Simulation summary

| formula | space group | theory | remark | energy of mixing from ZrCo4Cu and ZrMn4Cu in the F-43m structure [meV/atom] |
|---|---|---|---|---|
| ZrMnCo3Cu | R3m | HSE06 | doubtful | -377.6 |